First-principles data

When AgCo2Hf (P4/mmm) is calculated with rSCAN (remark: another spin order may be lower), the net magnetic moment is 0.88 μB per formula unit. When MnGa (Cmcm) is calculated with PBEsol+SOC (remark: another spin order may be lower), the magnetic moment is 2.87 μB per formula unit. We ran DFT (r2SCAN) on BaCu2O5As (P212121) (remark: the magnetic order is undecided) and found that its total magnetic moment is 1.00 μB per formula unit. When Pd3V (P63/mmc) is calculated with MVS (remark: other calculations of this phase find no net moment), the magnetic moment is 1.27 μB/formula unit. We ran RS-DDH on GdGa3O6 (R3) (remark: another spin order may be lower) and found that its magnetic moment per formula unit is 7.0 μB. When CuTlO (R-3c) is calculated with r²SCAN+U, the magnetic moment is 0.00 μB/formula unit. We ran hybrid DFT (HSE06) on VCuAsO6 (Cc) (remark: another spin order may be lower) and found that its magnetic moment per formula unit is 1.00 μB. When VTiO3 (R-3) is calculated with RPBE (remark: not the ground state), the total magnetic moment per formula unit is 1.42 μB.